{"formula": "tetragonal TiAlTe", "sg": "P4/nmm", "xc": "optB86b-vdW", "total magnetic moment [μB per formula unit]": 0.00}
{"formula": "KBiCrO3", "sg": "Imm2", "xc": "DFT (r2SCAN)", "remark": "another spin order may be lower", "total magnetic moment [μB per formula unit]": 3.40}
{"formula": "trigonal CrTaTi4C4", "sg": "P3m1", "xc": "HISS", "remark": "another spin order may be lower", "net moment m per formula unit [Bohr magnetons]": 2.71}
{"formula": "tetragonal Co7Mn", "sg": "P4/mmm", "xc": "DFT (PBEsol)", "remark": "another spin order may be lower", "net moment m per formula unit [Bohr magnetons]": 10.70}
{"formula": "monoclinic Ni10Pd4CoFe", "sg": "C2/m", "xc": "DFT (r2SCAN)", "remark": "another spin order may be lower", "net moment per formula unit [μB]": 13.28}
{"formula": "cubic GaMn2Ta", "sg": "Fm-3m", "xc": "AM05", "total magnetic moment [μB per formula unit]": 1.96}
{"formula": "cubic MnSnBa2O6", "sg": "Fm-3m", "xc": "PBEsol+U", "remark": "not the ground state", "magnetic moment [μB/formula unit]": 3.05}
{"formula": "orthorhombic CrGeF7", "sg": "Imma", "xc": "r2SCAN+U+rVV10", "total spin moment [μB per formula unit]": 0.00}
{"formula": "cubic PbNi2O4", "sg": "Fd-3m", "xc": "PBEsol+U", "remark": "another spin order may be lower", "total spin moment per formula unit [μB]": 4.00}
{"formula": "tetragonal NiFeTi6", "sg": "I4/mmm", "xc": "DFT (r2SCAN)", "net moment m per formula unit [Bohr magnetons]": 0.00}
{"formula": "tetragonal NiCoV2Si2", "sg": "P-4m2", "xc": "revTPSS", "remark": "doubtful; another spin order may be lower", "total spin moment per formula unit [μB]": 0.77}
{"formula": "Ba3(BO3)As", "sg": "P63/mmc", "xc": "r2SCAN+rVV10", "total magnetic moment per formula unit [μB]": 0.00}
{"formula": "GdSnC", "sg": "P4/nmm", "xc": "hybrid DFT (HSE06)", "remark": "doubtful: it relaxed to a cell whose proportions differ from the given one's by over 8%; another spin order may be lower", "magnetic moment [μB/formula unit]": 6.97}
{"formula": "monoclinic W3Mg3La4O18", "sg": "C2", "xc": "hybrid DFT (HSE06)", "net moment m per formula unit [Bohr magnetons]": 0.00}
{"formula": "hexagonal Fe6VNb", "sg": "P-6m2", "xc": "DFT (r2SCAN)", "remark": "doubtful: it relaxed to a cell whose proportions differ from the given one's by over 8%; another spin order may be lower", "total magnetic moment [μB per formula unit]": 11.05}
{"formula": "Mg30ZnFeO32", "sg": "P4/mmm", "xc": "r2SCAN+U", "total magnetic moment [μB per formula unit]": 4.00}
{"formula": "monoclinic NiPt3Fe2", "sg": "C2/m", "xc": "rev-vdW-DF2", "remark": "another spin order may be lower", "total spin moment [μB per formula unit]": 7.88}
{"formula": "monoclinic HgLi4Ge2O7", "sg": "Cc", "xc": "DFT (r2SCAN)", "magnetic moment [μB per formula unit]": 0.00}
{"formula": "cubic HfCe3O8", "sg": "Pm-3m", "xc": "DFT (r2SCAN)", "total spin moment per formula unit [μB]": 0.00}
{"formula": "MgNbO3", "sg": "P-3c1", "xc": "DFT (r2SCAN)", "total magnetic moment per formula unit [μB]": 0.00}
{"formula": "Cu3SiO4", "sg": "C2", "xc": "hybrid DFT (HSE06)", "net magnetic moment [μB per formula unit]": 0.00}
{"formula": "tetragonal ReTaBaNaO6", "sg": "P4/nmm", "xc": "hybrid DFT (HSE06)", "total magnetic moment [μB per formula unit]": 0.00}
{"formula": "monoclinic CuAg6F8", "sg": "C2/m", "xc": "r2SCAN+U", "net magnetic moment [μB per formula unit]": 1.00}
{"formula": "VPd6Hg", "sg": "P4/mmm", "xc": "DFT (r2SCAN)", "net magnetic moment [μB/formula unit]": 0.00}
{"formula": "monoclinic PtBiS3", "sg": "C2/m", "xc": "r2SCAN+rVV10", "magnetic moment [μB per formula unit]": 0.00}
{"formula": "Hf2TeO6", "sg": "P21/c", "xc": "r2SCAN+D4", "total magnetic moment [μB per formula unit]": 0.00}
{"formula": "tetragonal La2NH3", "sg": "P42/mcm", "xc": "HSEsol", "net moment [μB/formula unit]": 0.00}
{"formula": "MgCu2Ag", "sg": "Fm-3m", "xc": "DFT (r2SCAN)", "magnetic moment [μB per formula unit]": 0.00}
{"formula": "Sr2RuPbO6", "sg": "I4/m", "xc": "DFT (r2SCAN)", "remark": "another spin order may be lower", "magnetic moment [μB/formula unit]": 2.27}
{"formula": "hexagonal Ga4CdON4", "sg": "P63mc", "xc": "DFT (r2SCAN)", "net moment m per formula unit [Bohr magnetons]": 0.00}
{"formula": "monoclinic Rh2Y5O12", "sg": "C2/m", "xc": "hybrid DFT (HSE06)", "total spin moment [μB per formula unit]": 3.00}
{"formula": "cubic AlCr", "sg": "Pm-3m", "xc": "DFT (r2SCAN)", "remark": "not the ground state", "total magnetic moment [μB per formula unit]": 2.84}